DFT results

Compound, Space group, Theory, Remark, Result
PbGePAs, R3m, rev-vdW-DF2, -, unit-cell volume (hexagonal axes) 355.3 Å³; number of formula units Z 3
AuRhNb6, Pm-3, GGA-PBEsol, -, unit-cell volume (Z = 1) 135.9 Å³; volume per atom 16.99 Å³
B3N2P, Fmm2, r²SCAN+D3(BJ), -, unit-cell volume 276.5 Å³; number of atoms in the cell 24
Sb4S3Se3, Pm, PBE+D3(BJ), -, unit-cell volume 498.4 Å³; number of atoms in the cell 20; volume per atom 24.92 Å³
strontium uranate (SrUO4), R-3m, r²SCAN, -, unit-cell volume (hexagonal axes) 247.0 Å³; number of formula units Z 3; volume per atom 13.72 Å³
Sr4GeTeI2, P2/m, r²SCAN+rVV10, -, unit-cell volume 303.6 Å³; number of formula units Z 1
Au3V4, P6/mmm, r²SCAN, -, unit-cell volume 110.1 Å³; number of formula units Z 1; volume per atom 15.72 Å³
cadmium germanium nitride (CdGeN2), R-3m, r²SCAN, -, unit-cell volume (hexagonal axes) 196.8 Å³; number of atoms in the cell 12
GaAl3Sc4, Cm, GGA-PBEsol, -, unit-cell volume 311.5 Å³; number of formula units Z 2
Pd2CaP4, I4/mmm, PET-MAD-S 1.6 (machine-learned potential), -, unit-cell volume 265.2 Å³; number of formula units Z 2
MnSe, P63/mmc, GGA-PBEsol, not the ground state, unit-cell volume (4 atoms) 70.22 Å³
Ti3La4O12, P-3, r²SCAN, -, unit-cell volume 479.2 Å³; number of atoms in the cell 38; volume per atom 12.61 Å³
Tl2CoPdF6, P4/mmm, r²SCAN+U, -, unit-cell volume (Z = 1) 149.9 Å³; volume per atom 14.99 Å³
CuCa2F8, C2/m, r²SCAN, -, unit-cell volume (22 atoms) 284.1 Å³
Li2CdGeSe2Te2, C2, HSE06, -, unit-cell volume 441.8 Å³; number of formula units Z 2; volume per atom 27.61 Å³
Cu2PdAgHf2, I4/mmm, optPBE-vdW, -, unit-cell volume (Z = 4) 401.8 Å³